When BiSi2O4 in P1 is calculated with r2SCAN+rVV10, the magnetic moment per atom is 0.00 μB/atom. When monolayer TiS3 on IrO2(110) is calculated with r2SCAN+rVV10 with HSE06 band edges (remark: the sheet didn't stay whole; this method failed a lab check: a barrier's change between two contacts, against spectra), the electron injection barrier is 0.132 eV and the hole injection barrier is 0.983 eV.